Computed values

1. CdBe3Te4 [P-43m], (100) surface: r2SCAN+rVV10 specific surface energy 0.61 J/m²
2. HfPd₂Au₃ [C2/m, No. 12], (131̄) surface plane: DFT (r2SCAN) specific surface energy 1.24 J/m²
3. Sr3CaRhO6 [R-3c], (11-20) surface: DFT (r2SCAN) specific surface energy 0.97 J/m²
4. Zr₂CdAl [P4/mmm, No. 123], (001) surface plane: DFT (r2SCAN) specific surface energy 1.56 J/m²
5. B2 CsI, (211) surface plane, outermost layer CsI, subsurface CsI: r2SCAN+rVV10 specific surface energy 0.23 J/m²
6. InGa₂BAs₄ [R3m, No. 160], (112̄0) surface plane, d_slab = 3.9 Å: DFT (PBEsol) specific surface energy 0.38 J/m²
7. Cs₂MnCl₆ [Fm3̄m, No. 225], (110) surface plane, d_slab = 7.2 Å: hybrid DFT (HSE06) specific surface energy 0.09 J/m²
8. beta-La₂WO₆ [P2₁2₁2₁, No. 19], (100) surface plane, outermost layer half a plane of La₄O₂, subsurface 4 O: DFT (r2SCAN) specific surface energy 0.87 J/m²
9. ScPdGa [Pnma, No. 62], (201) surface plane: DFT (r2SCAN) specific surface energy 1.42 J/m²
10. Li₂GeSe₃ [Cmc2₁, No. 36], (310) surface plane: DFT (r2SCAN) specific surface energy 0.35 J/m²
11. ordered Sr₀.₅Ca₁.₅AlGeO₆ [P4̄m2, No. 115], (211) surface plane: r2SCAN+rVV10 specific surface energy 1.26 J/m²
12. CaMg2Sb2 [P-3m1], (0001) surface, ending in Mg over Sb: r2SCAN+rVV10 specific surface energy 0.68 J/m²
13. Hf₂NiAl₃ [R3̄m, No. 166], (112̄3) surface plane: DFT (r2SCAN) specific surface energy 2.03 J/m²
14. MgNi₂P [Pnma, No. 62], (110) surface plane, treated as non-magnetic: DFT (r2SCAN) specific surface energy 1.48 J/m²
15. PaOs [Cmcm, No. 63], (111) surface plane: DFT (r2SCAN) specific surface energy 1.58 J/m²
16. Sr₂Si₅N₈ [Pmn2₁, No. 31], (100) surface plane: DFT (r2SCAN) specific surface energy 1.98 J/m²
17. Os₂Ge₃ [Pbcn, No. 60], (111) surface plane: DFT (r2SCAN) specific surface energy 1.95 J/m²
18. V5B6 [Cmmm], (151) surface: DFT (r2SCAN) specific surface energy 3.48 J/m²
19. Ti₂Pt₂GaSb [I4̄2d, No. 122], (110) surface plane, d_slab = 6.4 Å: PET-OMat-S+D3(BJ) (machine-learned potential) specific surface energy 2.10 J/m²
20. In₂GeSe [P4̄m2, No. 115], (101) surface plane: DFT (r2SCAN) specific surface energy 0.60 J/m²
21. Th₂N₂Se [P3̄m1, No. 164], (011̄1) surface plane: DFT (r2SCAN) specific surface energy 0.82 J/m²
22. BiAlTe₂ [P3̄m1, No. 164], (0001) surface plane: r2SCAN+rVV10 specific surface energy 0.12 J/m²
23. Sb₄As₂Se₃ [C2/m, No. 12], (001) surface plane: r2SCAN+rVV10 (remark: perhaps lowered by a distortion) specific surface energy 0.27 J/m²
24. Nb₅SiB₂ T2 phase, (310) surface plane: DFT (r2SCAN) specific surface energy 2.98 J/m²